{"formula": "Nb₅W₃ intermetallic", "sg": "R3̄m, #166", "xc": "r2SCAN", "cell volume (hexagonal axes) [Å³]": 410.4, "number of formula units Z": 3, "volume per atom [Å³]": 17.10}
{"formula": "Zr₂Ti₂IrCu intermetallic", "sg": "P4/mmm, #123", "xc": "PBEsol", "cell volume (Z = 1) [Å³]": 100.9}
{"formula": "scandium telluride (Sc₈Te)", "sg": "P6̄2m, #189", "xc": "SevenNet-0 (machine-learned potential)", "cell volume (Z = 1) [Å³]": 219.7}
{"formula": "LiCrF5", "sg": "P21/c", "xc": "r2SCAN+U", "cell volume [Å³]": 303.0, "number of atoms in the cell": 28}
{"formula": "GeO₅Sr₃", "sg": "P4̄3m, #215", "xc": "TM", "cell volume [Å³]": 149.9, "number of atoms in the cell": 9}
{"formula": "AgF₆Ni₃O₂", "sg": "P2/m, #10", "xc": "r2SCAN+U", "cell volume (12 atoms) [Å³]": 137.5}
{"formula": "L12 Rh₃Ti", "xc": "PBEsol", "cell volume (4 atoms) [Å³]": 54.85}
{"formula": "Ti3P-type GeLa₃", "xc": "r2SCAN", "cell volume (Z = 8) [Å³]": 1035}
{"formula": "barium selenide (BaSe₂)", "sg": "I4/mcm, #140", "xc": "r2SCAN+rVV10", "cell volume (12 atoms) [Å³]": 373.7}
{"formula": "GeSi₅", "sg": "P3̄m1, #164", "xc": "LDA", "cell volume (12 atoms) [Å³]": 238.9}
{"formula": "strontium silver antimonide (SrAg₄Sb₂)", "sg": "R3̄m, #166", "xc": "r2SCAN", "cell volume (hexagonal axes) [Å³]": 494.6, "number of formula units Z": 3}
{"formula": "TiMo intermetallic", "sg": "Pm3̄m, #221", "xc": "r2SCAN", "cell volume [Å³]": 31.34, "number of formula units Z": 1}
{"formula": "Ag₂Br₄Cl₂Hf", "sg": "C2/m, #12", "xc": "r2SCAN+rVV10", "cell volume [Å³]": 493.1, "number of atoms in the cell": 18}
{"formula": "Hf₂CoPd intermetallic", "sg": "Amm2, #38", "xc": "PET-OMat-S (machine-learned potential)", "cell volume (Z = 2) [Å³]": 138.4}
{"formula": "Ba₂CF₁₂LiO₃RbTh₄", "sg": "Cmme, #67", "xc": "r2SCAN+rVV10", "cell volume (96 atoms) [Å³]": 1458, "volume per atom [Å³]": 15.19}
{"formula": "MnPtNiGa intermetallic", "sg": "F4̄3m, #216", "xc": "PBE", "cell volume (Z = 4) [Å³]": 220.4, "volume per atom [Å³]": 13.78}